DFT results

WC predicts that zinc blende BP (#216) has a direction-averaged hole mass mh (harmonic mean) of 0.281 m_0. TASK gives Al2B3P4As (#160) a direction-averaged hole mass mh (harmonic mean) of 0.382 m_0. r2SCAN+D4 gives SrLi2O2 (#141) (remark: doubtful) a direction-averaged hole mass mh (harmonic mean) of 1.717 m_0. mBEEF gives GaInAl2O6 (P-3m1) a direction-averaged hole mass mh (harmonic mean) of 1.545 m_0. PBEsol+D3 gives Li4SnPbS4Se2 (Cm) a direction-averaged hole mass mh (harmonic mean) of 0.659 m_0. GGA-PBEsol predicts that SnTiO3 (P21/m) has a direction-averaged hole mass mh (harmonic mean) of 1.212 m_0, a G_VRH of 27.46 GPa, an isotropic Young's modulus in the Voigt–Reuss–Hill (VRH) scheme of 68.29 GPa, a Voigt-Reuss-Hill Poisson ratio ν_VRH of 0.244 and a longitudinal sound speed in the polycrystalline material of 4.011 km/s. GLLB-SC predicts that Cd2HgZnS4 (#6) ((001)-plane biaxial strain: -1.5%) has a direction-averaged hole mass mh (harmonic mean) of 0.407 m_0. WC gives Ca2GeSiN4 (#82) (remark: doubtful) a direction-averaged hole mass mh (harmonic mean) of 1.273 m_0. r²SCAN predicts that PbZn5S6 (P3m1) has a direction-averaged hole mass mh (harmonic mean) of 0.568 m_0. GGA-PBEsol gives CdMg3S3Se (#38) a direction-averaged hole mass mh (harmonic mean) of 0.471 m_0. vdW-DF-C09 gives Cd2Zn2Se3Te (C2) a direction-averaged hole mass mh (harmonic mean) of 0.188 m_0. GGA-PBEsol predicts that Rb2MgCaF6 (#225) (remark: doubtful) has a direction-averaged hole mass mh (harmonic mean) of 3.168 m_0. r2SCAN+D3(BJ) predicts that PuBr3-type NdBr3 (remark: doubtful: differences from other cells or methods may come from unequal k-meshes, smearings or other settings) has a direction-averaged hole mass mh (harmonic mean) of 0.727 m_0. r²SCAN predicts that Cs2PtF4Br2 (#139) has a direction-averaged hole mass mh (harmonic mean) of 1.735 m_0. rev-vdW-DF2 gives ZrSn3S8 (#156) a direction-averaged hole mass mh (harmonic mean) of 1.104 m_0.